DFT-r2SCAN gives BaPdBi (P6̄m2) a total spin moment of 0.00 μB/formula unit.

DFT-HSE06 predicts that Ag₂SeO₄ (Fddd) has a net moment of 0.00 μB per formula unit.